First-principles data

Q: What does r²SCAN+U give for Mg₄NiO₅ [Ama2, no. 40]?
A: The formation energy is -2.62 eV/atom.

Q: What does DFT-r2SCAN give for BiCu₂InSe₄ [I4̄2m, no. 121]?
A: The formation energy is -0.37 eV/atom.

Q: What does MACE-MPA-0 (machine-learned potential) give for MnNbVZr [Pmma, no. 51] (2:2 superlattice)?
A: The formation energy is 0.00 eV/atom.

Q: What does DFT-r2SCAN give for Cs₃O₁₄V₅ [P31m, no. 157]?
A: The formation energy is -2.56 eV/atom.

Q: What does DFT-r2SCAN give for Au₂O₁₆S₄Y [C2/m, no. 12]?
A: The formation energy is -1.43 eV/atom.

Q: What does DFT-r2SCAN give for CuPd₆Zn [P4/mmm, no. 123]?
A: The formation energy is -0.19 eV/atom.

Task: estimate the DFT-r2SCAN result for C₂ErFe [Amm2, no. 38].
Answer: formation energy -0.31 eV/atom

Q: What does DFT-r2SCAN give for O₆OsRb₂Tl₃ [C2/m, no. 12]?
A: The formation energy is -1.17 eV/atom.